At the DFT (r2SCAN) level, cubic zinc gallium oxide ZnGa5O8 (F-43m, #216) shows a ΔE_hull of 103 meV atom⁻¹, a cohesion energy of 4.64 eV per atom, an electronic density of states at the Fermi level N(E_F) of 0.08 per eV per atom, a Sommerfeld parameter γ from the bare DOS at E_F of 2.7 mJ/(mol K²) and a volumetric mass density of 6.06 g/cm3.

According to DFT (r2SCAN), orthorhombic Pr2SiO4Te has a phonon contribution to the entropy (T = 50 K) of 18.4 J/(mol K), a phonon contribution to the entropy (T = 100 K) of 59.2 J/(mol K), a phonon contribution to the entropy (T = 200 K) of 131.2 J/(mol K), a phonon contribution to the entropy (T = 298 K) of 188.0 J/(mol K), a phonon contribution to the entropy (T = 600 K) of 307.2 J/(mol K) and a phonon contribution to the entropy (T = 1000 K) of 403.2 J/(mol K).

At the PBEsol+DMFT level, monoclinic TiV2CN2 (Cm, #8) shows a γ of 11.892 mJ/(mol K²).

According to DFT (r2SCAN), rhombohedral intermetallic Co3Al4 (R-3m, #166) has a ΔE_hull of 69 meV atom⁻¹, a cohesion energy of 4.50 eV per atom, an electronic density of states at the Fermi level N(E_F) of 0.32 per eV per atom, a Sommerfeld parameter γ from the bare DOS at E_F of 5.25 mJ/(mol K²) and a volumetric mass density of 5.50 g/cm3.

At the DFT (r2SCAN) level, monoclinic intermetallic Sr5RhAg2 (C2/c, #15) shows a ΔE_hull of 48 meV atom⁻¹, a cohesion energy of 2.71 eV per atom, an electronic density of states at the Fermi level N(E_F) of 0.59 per eV per atom, a Sommerfeld parameter γ from the bare DOS at E_F of 11.20 mJ/(mol K²) and a volumetric mass density of 4.41 g/cm3.

According to PBEsol+DMFT, V3Zn2 (I4/mmm) has a γ of 12.565 mJ/(mol K²).

At the DFT (r2SCAN) level, rhombohedral intermetallic Hf2Cr3Al (R-3m, #166) shows a ΔE_hull of 115 meV atom⁻¹, a cohesion energy of 4.52 eV per atom, an electronic density of states at the Fermi level N(E_F) of 0.80 per eV per atom, a Sommerfeld parameter γ from the bare DOS at E_F of 11.28 mJ/(mol K²), a volumetric mass density of 8.90 g/cm3 and a formation energy with SOC of -0.061 eV per atom.

At the PBEsol+DMFT level, hexagonal intermetallic Ni3AuSn2 (P6/mmm, #191) (lattice fixed to that of Ni3InSn2) shows a γ of 11.346 mJ/(mol K²).

According to DFT (r2SCAN), cubic intermetallic Mg6Pd7Al16 (Fm-3m, #225) has a ΔE_hull of 11 meV atom⁻¹, a cohesion energy of 3.84 eV per atom, an electronic density of states at the Fermi level N(E_F) of 0.31 per eV per atom, a Sommerfeld parameter γ from the bare DOS at E_F of 20.9 mJ/(mol K²) and a volumetric mass density of 4.62 g/cm3.

According to DFT (r2SCAN), tetragonal intermetallic Mg2ZrPt9 (P4/mmm, #123) has a ΔE_hull of 7 meV atom⁻¹, a cohesion energy of 5.82 eV per atom, an electronic density of states at the Fermi level N(E_F) of 0.73 per eV per atom, a Sommerfeld parameter γ from the bare DOS at E_F of 20.6 mJ/(mol K²), a volumetric mass density of 16.9 g/cm3 and a formation energy with SOC of -0.775 eV per atom.

According to DFT (r2SCAN), tetragonal intermetallic Pd8Ag (I4/mmm, #139) has a ΔE_hull of 13 meV atom⁻¹, a cohesion energy of 3.97 eV per atom, an electronic density of states at the Fermi level N(E_F) of 1.37 per eV per atom, a Sommerfeld parameter γ from the bare DOS at E_F of 29.07 mJ/(mol K²) and a volumetric mass density of 11.66 g/cm3.

According to r2SCAN+U, rhombohedral bismuth nickel gallium oxide Bi2NiGaO6 (R3, #146) has a phonon contribution to the entropy (T = 50 K) of 20 J/(mol K), a phonon contribution to the entropy (T = 100 K) of 64 J/(mol K), a phonon contribution to the entropy (T = 200 K) of 155 J/(mol K), a phonon contribution to the entropy (T = 298 K) of 231 J/(mol K), a phonon contribution to the entropy (T = 600 K) of 388 J/(mol K) and a phonon contribution to the entropy (T = 1000 K) of 511 J/(mol K).

According to DFT (r2SCAN), rhombohedral ordered Rh2As0.5P0.5 (R-3m, #166) has a ΔE_hull of 7 meV atom⁻¹, a cohesion energy of 5.35 eV per atom, an electronic density of states at the Fermi level N(E_F) of 0.32 per eV per atom, a Sommerfeld parameter γ from the bare DOS at E_F of 2.28 mJ/(mol K²) and a volumetric mass density of 9.78 g/cm3.

According to DFT (r2SCAN), BaCu5Al2 (Immm) has a ΔE_hull of 219 meV atom⁻¹, a cohesion energy of 3.58 eV per atom, an electronic density of states at the Fermi level N(E_F) of 0.48 per eV per atom, a Sommerfeld parameter γ from the bare DOS at E_F of 9.04 mJ/(mol K²) and a volumetric mass density of 6.06 g/cm3.

According to PBEsol+DMFT, Ti6Si2BC (C2/m) has a γ of 18.44 mJ/(mol K²).

According to DFT (r2SCAN), CaCuAu4Al2 (R-3m) has a ΔE_hull of 99 meV atom⁻¹, a cohesion energy of 3.81 eV per atom, an electronic density of states at the Fermi level N(E_F) of 0.35 per eV per atom, a Sommerfeld parameter γ from the bare DOS at E_F of 6.56 mJ/(mol K²), a volumetric mass density of 10.69 g/cm3 and a formation energy with SOC of -0.467 eV per atom.

According to DFT (r2SCAN), orthorhombic titanium gallium oxide Ti3GaO (Cmcm, #63) has a ΔE_hull of 0.0 meV atom⁻¹, a cohesion energy of 5.40 eV per atom, an electronic density of states at the Fermi level N(E_F) of 0.65 per eV per atom, a Sommerfeld parameter γ from the bare DOS at E_F of 7.70 mJ/(mol K²) and a volumetric mass density of 5.67 g/cm3.

At the PBEsol+DMFT level, Ta5NbC4 (P4/m) (at 6 GPa) shows a γ of 10.64 mJ/(mol K²).

According to PBEsol+DMFT, tetragonal intermetallic NiCoAl2 (P4/mmm, #123) has a γ of 9.700 mJ/(mol K²).

According to DFT (r2SCAN), monoclinic intermetallic Ca2Au2In3 (C2/m, #12) has a ΔE_hull of 75 meV atom⁻¹, a cohesion energy of 3.22 eV per atom, an electronic density of states at the Fermi level N(E_F) of 0.49 per eV per atom, a Sommerfeld parameter γ from the bare DOS at E_F of 8.05 mJ/(mol K²), a volumetric mass density of 8.02 g/cm3 and a formation energy with SOC of -0.630 eV per atom.

According to DFT (r2SCAN), monoclinic Ag3(AsO4)2 (P21/c, #14) has a heat capacity at constant volume (50 K) of 62 J/(mol K), a heat capacity at constant volume (100 K) of 129 J/(mol K), a heat capacity at constant volume (200 K) of 207 J/(mol K), a heat capacity at constant volume (298 K) of 250 J/(mol K), a heat capacity at constant volume (600 K) of 300 J/(mol K) and a heat capacity at constant volume (1000 K) of 315 J/(mol K).

According to DFT (r2SCAN), monoclinic intermetallic Sr4Cu2Al3 (C2/m, #12) has a ΔE_hull of 73 meV atom⁻¹, a cohesion energy of 3.02 eV per atom, an electronic density of states at the Fermi level N(E_F) of 0.57 per eV per atom, a Sommerfeld parameter γ from the bare DOS at E_F of 12.06 mJ/(mol K²) and a volumetric mass density of 3.65 g/cm3.

According to DFT (r2SCAN), monoclinic Pd7As2Se2 (C2/m, #12) has a ΔE_hull of 108 meV atom⁻¹, a cohesion energy of 3.86 eV per atom, an electronic density of states at the Fermi level N(E_F) of 0.38 per eV per atom, a Sommerfeld parameter γ from the bare DOS at E_F of 9.7 mJ/(mol K²) and a volumetric mass density of 9.13 g/cm3.

According to DFT (r2SCAN), ScMgPt2Ga2 (P-3m1) has a ΔE_hull of 35 meV atom⁻¹, a cohesion energy of 4.73 eV per atom, an electronic density of states at the Fermi level N(E_F) of 0.41 per eV per atom, a Sommerfeld parameter γ from the bare DOS at E_F of 5.82 mJ/(mol K²), a volumetric mass density of 9.94 g/cm3 and a formation energy with SOC of -0.918 eV per atom.

At the DFT (r2SCAN) level, Mg5Rh6Sb (Immm) shows a ΔE_hull of 0.0 meV atom⁻¹, a cohesion energy of 4.25 eV per atom, an electronic density of states at the Fermi level N(E_F) of 0.30 per eV per atom, a Sommerfeld parameter γ from the bare DOS at E_F of 8.6 mJ/(mol K²), a volumetric mass density of 7.95 g/cm3 and a formation energy with SOC of -0.597 eV per atom.

According to DFT (r2SCAN), tetragonal intermetallic La2MnPd3Sn4 (P-4m2, #115) has a ΔE_hull of 11 meV atom⁻¹, a cohesion energy of 4.42 eV per atom, an electronic density of states at the Fermi level N(E_F) of 0.40 per eV per atom, a Sommerfeld parameter γ from the bare DOS at E_F of 9.4 mJ/(mol K²), a volumetric mass density of 8.14 g/cm3 and a formation energy with SOC of -0.776 eV per atom.

According to PBEsol+DMFT, Sc2Rh4TlAl (P4/mmm) has a γ of 5.600 mJ/(mol K²).

At the DFT (r2SCAN) level, monoclinic silver scandium tin selenide Ag3Sc2SnSe6 (C2/m, #12) shows a ΔE_hull of 47 meV atom⁻¹, a cohesion energy of 3.85 eV per atom, an electronic density of states at the Fermi level N(E_F) of 0.18 per eV per atom, a Sommerfeld parameter γ from the bare DOS at E_F of 5.2 mJ/(mol K²), a volumetric mass density of 6.19 g/cm3 and a formation energy with SOC of -0.920 eV per atom.

According to DFT (r2SCAN), cubic tantalum cobalt nitride Ta4Co2N (Fd-3m, #227) has a heat capacity C_p at 300 K of 160.3 J/(mol K), a heat capacity per unit mass at 300 K of 0.187 J/(g K) and an electronic specific heat C_el of 2.8 J/(mol K).

According to DFT (r2SCAN), tetragonal intermetallic Hf2CrZn (P4/mmm, #123) has a ΔE_hull of 91 meV atom⁻¹, a cohesion energy of 4.48 eV per atom, an electronic density of states at the Fermi level N(E_F) of 0.72 per eV per atom, a Sommerfeld parameter γ from the bare DOS at E_F of 6.80 mJ/(mol K²), a volumetric mass density of 11.18 g/cm3 and a formation energy with SOC of -0.066 eV per atom.

According to DFT (PBEsol), orthorhombic ordered Ga0.5Al0.5P0.5Sb0.5 (Pmm2, #25) has a lowest zone-center optical phonon frequency (negative if imaginary) of 71.74 cm⁻¹, an α_V/3 (300 K) of 4.583 ppm/°C, a Grüneisen coefficient at a temperature of 300 K of 0.592, a heat capacity at 300 K under constant pressure of 45.00 J/(mol K) and an entropy at 298.15 K of 60.60 J/(mol K).

At the DFT (r2SCAN) level, NbMoS3 (P21/m) shows a ΔE_hull of 58 meV atom⁻¹, a cohesion energy of 5.24 eV per atom, an electronic density of states at the Fermi level N(E_F) of 0.29 per eV per atom, a Sommerfeld parameter γ from the bare DOS at E_F of 3.45 mJ/(mol K²) and a volumetric mass density of 5.45 g/cm3.